Calculated properties

Within GGA-PBEsol, W6O15N [Pm, #6] is found to have a magnetization M of 0.00 μB/atom. Within rVV10, C8H2Cl4O4 [C2/m, #12] is found to have an E_f of -0.54 eV per atom. YMnF7 [P21/c] was studied in HSE, where its theoretical minimum vertical gap between the valence and conduction bands equals 5.15 eV. Within r²SCAN, Li2IrO3 [P-1, #2] is found to have a mean atomic volume of 8.9 A^3/atom.